First-principles data

We ran r²SCAN on Hf₆Si₂P (#189) and found that its cell volume (Z = 1) is 166.0 Å³.
We ran GGA-PBEsol on HfCoNiSi2 (I-4m2) and found that its volume of the unit cell is 131.8 Å³ and its number of formula units Z is 2.
When Bi₂Ba₂O₅ (#11) is calculated with r2SCAN+U, the unit cell volume (Z = 2) is 387.7 Å³.
We ran GGA-PBEsol on SnPbO₂Te (#107) and found that its volume of the conventional unit cell is 192.5 Å³ and its number of formula units Z is 2.
We ran r2SCAN+U on Mn₂CdO₃ (#44) and found that its unit-cell volume is 170.8 Å³ and its number of atoms in the cell is 12.
We ran r²SCAN on Ni₄WP₁₆ (#15) and found that its volume of the conventional unit cell is 1217 Å³ and its number of atoms in the cell is 84.
When CdZn₃Hg₂Mg₂S₈ (#6) is calculated with GGA-PBEsol (remark: doubtful: it relaxed to a cell whose proportions differ from the given one's by over 8%), the cell volume is 355.0 Å³ and the number of formula units Z is 1.
We ran GGA-PBEsol on GdNi4As2 (P42/mnm) and found that its conventional cell volume (14 atoms) is 192.0 Å³.
We ran r2SCAN+rVV10 on In5S2Cl (I4/mcm) and found that its unit cell volume is 818.2 Å³ and its number of formula units Z is 4.
We ran WC on LaRhGe3 (I4mm) and found that its cell volume (Z = 2) is 195.4 Å³.
We ran GGA-PBE on Zr₂BaPbO₆ (#123) and found that its unit cell volume (10 atoms) is 149.6 Å³.
We ran DFT-LDA on AgRbH₂I₄ (#23) and found that its conventional cell volume (16 atoms) is 487.6 Å³.